Compound & Space group & Theory & Remark & Calculated band-gap energy [eV] \\
\hline
tetragonal CaSiO3 perovskite & I4/mcm & DFT-HSE06 & - & 5.98 \\
Sc7MoN8 & Cmmm & DFT-PBEsol & - & 0.00 \\
Bi3NbO7 & C2221 & DFT-r2SCAN & - & 2.34 \\
MoNSeO7 & P1 & r2SCAN+rVV10 & - & 1.89 \\
Li3AsO4 & P-43n & PBE0-1/3 & - & 7.64 \\
Cs3PS3 & R3m & B1WC & - & 3.39 \\
cubic antiperovskite Ca3SnO & - & HSE12s & doubtful & 0.40 \\
Cs2BiPuO6 & Fm-3m & DFT-HSE06 & - & 2.31 \\
Ag2InSnSb2 & R3m & rev-vdW-DF2 & - & 0.00 \\
InAlO3 & Cmc21 & DD-r2SCANH & - & 5.64 \\
Ca3SbBO3 & P63/mmc & DFT-HSE06 & - & 2.91 \\
NaTaSiO5 & C2/c & DFT-HSE06 & - & 5.49 \\